CsCl-type ZrIr was studied in r2SCAN, where its net moment per formula unit equals 0.00 μB.
Cu2(AsO4)Br (space group P21/m) was studied in r2SCAN+rVV10, where its net moment per formula unit equals 0.00 μB.
Ba₃HfTi₂O₉ (space group P6₃/mmc) was studied in r2SCAN, where its net moment per formula unit equals 0.00 μB.
FeMoO₄ (iron(II) molybdate) (space group P2/c) was studied in r2SCAN+U, where its net moment per formula unit equals 0.00 μB.
Ni₃Sb₃Te (space group P3m1) was studied in r2SCAN, where its net moment per formula unit equals 0.00 μB.
Fe₇Pt (space group Im3̄m) was studied in HSE06, where its net moment per formula unit equals 20.74 μB.
Within r2SCAN+U, Mn2MoO6 (space group Cm) is found to have a net moment per formula unit of 8.00 μB.
Within vdW-DF3-opt2, GaGeS (space group R3̄m) is found to have a net moment per formula unit of 0.00 μB.
Within PBE, Cs3NbPb2Sn3 (space group Cmcm) is found to have a net moment per formula unit of 0.00 μB.
Within r2SCAN, V₄AlSe₈ (space group F4̄3m) is found to have a net moment per formula unit of 5.00 μB.
Within HSE06, FeOs₂RuAl₈ (space group Pm) (remark: another spin order may be lower) is found to have a net moment per formula unit of 1.98 μB.
Li4Ag2F11 (space group P-1) was studied in r2SCAN (remark: the magnetic order is undecided), where its net moment per formula unit equals 1.00 μB.
Within r2SCAN+rVV10, C₁₀H₁₆CaCuO₁₀ (space group P1̄) is found to have a net moment per formula unit of 1.00 μB.
BaMgSi (space group P4/nmm) was studied in r2SCAN, where its net moment per formula unit equals 0.00 μB.
Ta₂Fe (space group I4/mcm) was studied in PBEsol, where its net moment per formula unit equals 0.00 μB.
YInO₃ (yttrium indium oxide) (space group P6₃cm) was studied in r2SCAN, where its net moment per formula unit equals 0.00 μB.